Calculated properties

| Crystal | Space group | Method | E(lowest non-altermagnetic order) − E(lowest altermagnetic order) [meV per magnetic atom] |
|---|---|---|---|
| tetragonal Cr2ZrO4 | I4_1/a | DFT (r2SCAN) | -2.0 |
| tetragonal AlRuO4 | P-42_1m | DFT (r2SCAN) | -2.3 |